Calculated properties

formula  symmetry  system  method  remark  result
Tl3BSe3  P21/m, no. 11  point defect v(B)  r²SCAN+rVV10 with HSE06 band edges  further charges may be stable  (-1/+1) transition level above the valence band 0.32 eV; (-1/+1) transition level below the conduction band 0.91 eV; (-3/-1) transition level above the valence band 0.62 eV; (-3/-1) transition level below the conduction band 0.61 eV
T′-Nd2CuO4  I4/mmm, no. 139  -  r2SCAN  -  298 K rms displacement ⟨u_c²⟩^(1/2) of neodymium atoms 0.072 Å; root-mean-square displacement of neodymium perpendicular to the c axis at 298 K 0.067 Å; 298 K rms displacement ⟨u_c²⟩^(1/2) of copper atoms 0.081 Å; root-mean-square displacement of copper perpendicular to the c axis at 298 K 0.061 Å; 298 K rms displacement ⟨u_c²⟩^(1/2) of oxygen atoms 0.097 Å; root-mean-square displacement of oxygen perpendicular to the c axis at 298 K 0.077 Å